Calculated properties

Formula & Space group & Functional & Imaginary part of the interband dielectric function at 3 eV & Imaginary part of the interband dielectric function at 5 eV \\
\hline
Al4AgPd3Ca2 & P-4m2 & r2SCAN & 4.2 & 5.3 \\